compound & space group & theory & result \\
\hline
ReVBr$_{2}$Cl$_{4}$ & C2/m & r²SCAN+U & unit cell volume (Z = 2) 446.6 Å³ \\
AgZrSb & Pnma & PET-OMat-S (machine-learned potential) & unit cell volume (12 atoms) 259.3 Å³; volume per atom 21.61 Å³ \\
UPr$_{2}$N$_{3}$ & C2/m & r²SCAN+rVV10 & unit cell volume (24 atoms) 389.0 Å³; volume per atom 16.21 Å³ \\
Nb$_{2}$Ta$_{3}$VC$_{3}$ & P3m1 & r2SCAN & unit cell volume 121.0 Å³; number of formula units Z 1 \\